We ran DFT (PBEsol) on tetragonal B$_2$SbP [P$\bar{4}$m2, no. 115] and found that its isotropic average of the lattice thermal conductivity tensor at 300 K is 185.8 W/m·K, its κ$_{ph}$(300 K) perpendicular to the c axis is 212.4 W/m·K, its lattice thermal conductivity in the c direction at 300 K is 132.4 W/m·K and its lattice thermal conductivity (κ$_{xx}$ + κ$_{yy}$ + κ$_{zz}$)/3 at 300 K with one isotope per element is 240.9 W/m·K.
We ran GLLB-SC on rhombohedral aluminum hydride [R$\bar{3}$c, no. 167] (at a pressure of 5 GPa) and found that its hole effective mass m$_h$* harmonically averaged over directions is 0.993 m₀.
When tetragonal Ru-Rh compound RuRh [P4/mmm, no. 123] is calculated with SCAN, the mean atomic volume is 13.3 Å3/atom.
When hexagonal ytterbium(II) chloride [P6$_3$mc, no. 186] is calculated with HSE06 hybrid DFT, the theoretical minimum direct band gap is 3.36 eV.
We ran r2SCAN+rVV10 on trigonal Au$_7$AgCu$_2$CoO$_2$ [P3m1, no. 156] and found that its highest Drude plasma frequency along any direction is 7.79 eV and its difference between the maximum and minimum plasma frequencies is 6.66 eV.
We ran r2SCAN meta-GGA on Th2Bi [P4/nmm] and found that its enthalpy of formation is -0.42 eV atom⁻¹.
When monoclinic lithium calcium vanadium nitride (LiCa$_2$VN$_3$) [C2/m, no. 12] is calculated with r2SCAN+rVV10, the net magnetization is 0.00 μB/atom.
When KAsSe2 [Cc] is calculated with r2SCAN meta-GGA, the enthalpy of formation is -0.70 eV atom⁻¹.